DFT results

crystal; space group; functional; result
FeTeS; Pmn21, orthorhombic; DFT (r2SCAN); "shear modulus 93.5 GPa; Young's modulus 221 GPa; Poisson ratio 0.18; density 6.89 g/cm³; hydrostatic bulk modulus 116 GPa; universal anisotropy index 0.19"
InAl2BiSb2; I-4m2; r2SCAN+rVV10; formation energy -0.1 eV per atom